At the DFT (r2SCAN) level, Dy₃Pd₂Ga₉ (Immm, #71) shows a mean interband ε2 from 800 to 2500 nm of 39.

At the r²SCAN+rVV10 level, LiCl·H2O (Cmcm) shows a density of 1.86 g/cm³, an energy above competing phases of -6 meV/atom and a cohesive energy of 3.61 eV/atom. In the lab, LiCl(H2O) (tetragonal, P42/nmc) shows a density of 1.78 g/cm³.

According to r²SCAN+rVV10, Ba3AsOCl (P21/m) has a nearest neighbours (Ba–O) of 2.47 Å, a nearest neighbours (Ba–As) of 3.18 Å and a nearest neighbours (Ba–Cl) of 3.33 Å.

According to Eliashberg theory (on r²SCAN's linear response, with PBEsol's spin-orbit correction), RbPt₄Sn₁₂ (Im3̄, #204) has a Sommerfeld coefficient γ in r2SCAN, with any correction for spin-orbit coupling of 22.18 mJ/(mol K²), a superconducting temperature by anisotropic Eliashberg theory in r2SCAN, with any correction for spin-orbit coupling of 0.5 K, an electron-phonon coupling λ of 0.49, a superconducting temperature by isotropic Eliashberg theory of 0.5 K, a London penetration depth without defects in r2SCAN, with any correction for spin-orbit coupling of 91 nm and a coherence length without defects in r2SCAN, with any correction for spin-orbit coupling of 731 nm.

At the r²SCAN+rVV10 level, AsSbSeS glass (atomic ratio As:Sb:Se:S = 31:26:18:25) (remark: a learned potential made the glass) shows a mean Born charge (As) of 0.44 e, a mean Born charge (S) of -2.17 e, a mean Born charge (Sb) of 2.95 e and a mean Born charge (Se) of -1.72 e.

At the r²SCAN + spin-orbit coupling level, holes in ZnSbF7 (Imma) shows a Seebeck coefficient at 900 K (doping 1e+18 per cm³) of 750 μV/K, a Seebeck coefficient at 900 K (doping 1e+19 per cm³) of 552 μV/K, a Seebeck coefficient at 900 K (doping 1e+20 per cm³) of 354 μV/K and a Seebeck coefficient at 900 K (doping 1e+21 per cm³) of 160 μV/K.

At the DFT (r2SCAN) level, CaSb2 (P21/m) shows a resistivity at 300 K of 170.0 μΩ cm.

At the r²SCAN+rVV10 level, IF₇ (Aea2, #41) shows a hole mass (along c) of 5.7 m_e.

At the DFT (r2SCAN) level, CdCu₆In (P6̄m2, #187) shows a resistivity from phonons at 300 K (in the basal plane) of 6.590 μΩ cm, a resistivity from phonons at 300 K (along c) of 4.327 μΩ cm, an electron-phonon coupling constant λ of 0.294 and an electrons' mean free path at 300 K of 17.94 nm.

At the DFT (LDA) level, the (0 1 0) surface plane of ScBi₃Se₆ (P2₁/m, #11) (8.0 Å film) shows a surface ionization energy of 5.57 eV.

According to DFT (r2SCAN), Ti2ZnC (P63/mmc) has a plasma energy of 4.2 eV, a root mean square Fermi speed of 0.44 ×10⁶ m/s, a coupling weighted logarithmic mean phonon energy of 16 meV, a coupling weighted root mean square phonon energy of 31 meV, a lambda times mean square phonon energy of 420 meV² and a phonon energy below which half of lambda lies of 12 meV.

According to AM05, CuGa3P2Se2 (P-4m2) has a calculated band gap of 0.49 eV.

According to DFT (r2SCAN), HfS₂ (Pca2₁, #29) has a formation energy of -1.69 eV/atom.

According to DFT (r2SCAN), Pd5Pt5Zn2 (C2/m) (remark: metallic, and in good metals electrons carry most of the heat) has a bulk over shear modulus of 3.56, a longitudinal sound speed of 4.34 km/s, a transverse sound speed of 1.96 km/s, a mean sound speed of 2.21 km/s, a Debye temperature of 268 K and a minimum lattice thermal conductivity of 0.76 W/(m K).

According to DFT-PBEsol, NbAl₂Mn₃ (P4/mmm, #123) (on the lattice of HfAl2Mn3) (remark: doubtful: it relaxed to a cell whose proportions differ from the given one's by over 8%) has a calculated band gap of 0.00 eV.

According to DFT (r2SCAN), LaPdCuGa₂ (I4̄m2, #119) has a colour CIELAB (L*) of 77, a colour CIELAB (a*) of 4, a colour CIELAB (b*) of 12 and a colour CIELAB (C*) of 13.

At the DFT (r2SCAN) level, Y₂Rh₅ZnB₂ (P4/mbm, #127) shows a mean interband ε2 from 800 to 2500 nm of 27.

According to r²SCAN shifted to the HSE06 gap, K₃PaF₈ (I4/mmm, #139) has an onset of direct absorption at 1 per μm of 6.92 eV, a calculated onset above band gap of 0.17 eV, an onset of direct absorption at 10 per μm of 7.00 eV, a direct absorption at 589 nm of 0.00 per μm and an efficiency of an ideal solar cell 0.5 μm thick by direct absorption of 0.0 %.

According to r²SCAN+rVV10, AgGaS₂(101) [I4̄2d] with a Hf₃Al₃C₅(0001) [P6₃/mmc] overlayer (remark: this method failed a lab check: work of separation) has a work of separation of 2.20 J/m².

At the PBEsol+DMFT level, YLuFe2In4 (Amm2) shows a largest lasting moment of a d shell in the paramagnet of 1.911 μB, a largest instantaneous moment of a d shell of 2.351 μB and a mass enhancement of the quasiparticles of 3.771.

At the DFT (r2SCAN) level, CuGaSeS (I2₁2₁2₁, #24) shows a magnetic moment of 0.00 μB/atom.

At the hybrid DFT (HSE06) level, Sc on Si's site in amorphous Si3N4 (mean over sites) (remark: this method missed its lab check in oxides; a learned potential made the glass; only 3 of 6 sites gave a value) shows a vertical level above valence band (charge 0 to -1) of 1.64 eV and a vertical level below conduction band (charge 0 to -1) of 2.63 eV.

According to SevenNet-l3i5 (machine-learned potential), MoPd₄ (I4/m, #87) (remark: without LO-TO splitting) has a highest zone-center phonon of 189 cm-1.

According to DFT (r2SCAN), CaTb₅Al₃ (P6₃/mcm, #193) has a nearest neighbours (Tb–Al) of 3.01 Å, a nearest neighbours (Ca–Ca) of 3.34 Å and a nearest neighbours (Tb–Tb) of 3.34 Å.

At the r²SCAN+U level, Cu2CoSiO5 (P21) shows a largest atomic moment of 2.60 μB, a magnetisation of 0.00 T and a lead of parallel spins over the best other order of -23 meV per magnetic atom.

At the hybrid DFT (HSE06) level, BaBe₂(BO₃)F₃ (P6₃, #173) shows a calculated band gap of 8.23 eV.

At the r²SCAN+rVV10 level, Sn₂GeAs₄ (R3̄, #148) shows a density of 5.99 g/cm³, an energy above competing phases of 86 meV/atom, a cohesive energy of 3.31 eV/atom and a states at Fermi level of 0.10 per eV per atom.

At the DFT (r2SCAN) level, Sr₂Pt₄In₃Bi (P4̄m2, #115) shows a plasma frequency of 4.02 eV, a rms Fermi velocity of 6.26 ×10⁵ m/s, a resistivity times mean free path of 20.0 ×10⁻¹⁶ Ω m², a lowest plasma frequency of 2.11 eV, a highest plasma frequency of 4.69 eV and a resistivity times mean free path along best axis of 14.9 ×10⁻¹⁶ Ω m².

According to DFT (r2SCAN), La₂RuB₁₀ (Pbam, #55) has a field gradient Vzz (La) of 7.58 ×10²¹ V/m², a field gradient's asymmetry (La) of 0.21, a quadrupole coupling size (La) of 37.8 MHz, a highest NQR line (La) of 8.05 MHz, a field gradient Vzz (Ru) of -4.37 ×10²¹ V/m² and a field gradient's asymmetry (Ru) of 0.32.

According to DFT (r2SCAN), Ni₅AgZn₆ (Cmmm, #65) has a states at the Fermi level per eV per atom of its element (Ni 3d) of 0.34, a states at the Fermi level per eV per atom of its element (Ag 4d) of 0.036 and a states at the Fermi level per eV per atom of its element (Zn 3d) of 0.008.

At the hybrid DFT (HSE06) level, LaCu₄Ga (F4̄3m, #216) shows a calculated band gap of 0.30 eV.

At the r²SCAN+rVV10 level, CaBi2Se4 (R-3m) (at 300 K) shows a lattice thermal conductivity (a) of 3.1 W/(m K), a lattice thermal conductivity (b) of 3.1 W/(m K) and a lattice thermal conductivity (c) of 0.92 W/(m K).